r²SCAN gives Y4FeGe8 (Pmm2) a log moment slope with log volume of 0.78 and a hydrostatic bulk modulus of 78.0 GPa.
PBE0 gives a N vacancy defect complexed with Al-site Si (VN–SiAl) in wurtzite AlN (P63mc) a transition level above valence band (+2/+1) of 3.52 eV, a transition level above valence band (+1/0) of 4.10 eV, a transition level above valence band (0/-1) of 5.14 eV and a transition level above valence band (-1/-3) of 5.55 eV.
r²SCAN predicts that Ba2RuRhGa6 (Immm) has a formation energy of -0.6 eV/atom.
r2SCAN shifted to the HSE06 gap gives AlVMoO7 (Pnma) an onset of direct absorption at 1 per μm of 4.08 eV, a theoretical onset above band gap of 0.22 eV, an onset of direct absorption at 10 per μm of 4.42 eV, a direct absorption at 589 nm of 0.00 per μm and an efficiency of an ideal solar cell 0.5 μm thick by direct absorption of 0.0 %.